DFT results

formula, symmetry, theory, result
La4CoRu intermetallic, P21/c, r2SCAN, volume of the unit cell (Z = 2) 373.3 Å³; volume per atom 31.11 Å³
Pt6SnPb5 intermetallic, R32, HSE06, "volume of the unit cell (hexagonal axes, 36 atoms) 781.6 Å³; volume per atom 21.71 Å³"